DFT results

r²SCAN+rVV10 gives SnSi2O5 [P-1, No. 2] a unit cell volume of 447.4 Å³ and a number of formula units Z of 4.

DFT-r2SCAN gives Ca2NiPd2 [Immm] a unit cell volume (Z = 2) of 200.5 Å³.

DFT-r2SCAN predicts that Rb2SbF5 (rubidium pentafluoroantimonate) [Cmcm, No. 63] has a unit cell volume of 596.5 Å³ and a number of formula units Z of 4.

DFT-r2SCAN predicts that Hg8Ge [I4/mmm] has a unit cell volume of 444.1 Å³ and a number of formula units Z of 2.

DFT-PBE predicts that FeSb (iron monoantimonide) [P63/mmc, No. 194] has a unit cell volume (Z = 2) of 70.88 Å³.

DFT-r2SCAN predicts that K2Ca2I5Br [Amm2, No. 38] has a unit cell volume of 784.9 Å³ and a number of formula units Z of 2.

HSE12 gives Hf2FeIn [P4/mmm, No. 123] a unit cell volume (Z = 1) of 74.39 Å³.

DFT-PBE gives Sr2ScNbO6 [P4/mmm, No. 123] a unit cell volume (10 atoms) of 136.2 Å³.